Ru2Ge3 (ruthenium germanide) in P-4c2, (102)-oriented surface by r²SCAN (remark: may be polar) → surface energy per unit area 1.57 J m⁻²